DFT results

Crystal & Symmetry & Functional & Remark & Result \\
\hline
silver (Ag) & - & DFT (PBE) & - & volume of the unit cell 71.31 Å³; number of atoms in the cell 4 \\
monoclinic Cs4P2S5 & Cm & DFT (PBEsol) & - & volume of the unit cell 783.8 Å³; number of formula units Z 2 \\
monoclinic CsTeSe3 & P2_1/c & r2SCAN+rVV10 & - & volume of the unit cell (Z = 4) 671.6 Å³; volume per atom 33.58 Å³ \\
tetragonal MgMnSe2 & P-4m2 & PET-OMat-S (machine-learned potential) & - & volume of the unit cell (Z = 1) 105.1 Å³; volume per atom 26.26 Å³ \\
WMo2 & P-3m1 & BLYP & - & volume of the unit cell (3 atoms) 49.49 Å³ \\
rock-salt NaCl & Fm-3m & r2SCAN meta-GGA & - & volume of the unit cell 174.1 Å³; number of atoms in the cell 8 \\
orthorhombic NiVAs2 & Pmn2_1 & DFT (PBEsol) & - & volume of the unit cell 114.6 Å³; number of atoms in the cell 8 \\
monoclinic NdSmLu2O6 & P2_1/m & DFT (PBE) & - & volume of the unit cell 288.2 Å³; number of atoms in the cell 20 \\
tetragonal CrNi12Zn3 & P4/mmm & r2SCAN meta-GGA & - & volume of the unit cell (16 atoms) 175.7 Å³ \\
B2 PtMn & Pm-3m & r2SCAN meta-GGA & not the ground state & volume of the unit cell (2 atoms) 30.17 Å³ \\
trigonal Mn2Ni3Sb & P-3m1 & DFT (PBE) & - & volume of the unit cell 160.9 Å³; number of atoms in the cell 12 \\
hexagonal Bi2Si3O9 & P6_3/m & r2SCAN meta-GGA & - & volume of the unit cell 385.8 Å³; number of atoms in the cell 28; volume per atom 13.78 Å³ \\
monoclinic CoNi2PdGe2Si2 & Pm & DFT (PBEsol) & - & volume of the unit cell (8 atoms) 106.5 Å³ \\
orthorhombic B3PN2 & Cmcm & rev-vdW-DF2 & - & volume of the unit cell 264.9 Å³; number of formula units Z 4 \\
trigonal YGaInN3 & P3m1 & PBE+rVV10L & - & volume of the unit cell 74.40 Å³; number of formula units Z 1; volume per atom 12.40 Å³ \\
orthorhombic Pt8ZnIn5Ga2 & Amm2 & DFT (PBEsol) & - & volume of the unit cell (Z = 2) 526.0 Å³ \\